Simulation summary

| Formula | Symmetry | Functional | Result |
|---|---|---|---|
| Rb2Ra2S3 | C2/m | r2SCANh | cell volume V (Z = 2) 608.5 Å³ |
| Ba2BiO3F | P4/nmm | SevenNet-l3i5 (machine-learned potential) | conventional cell volume 293.5 Å³; number of atoms in the cell 14 |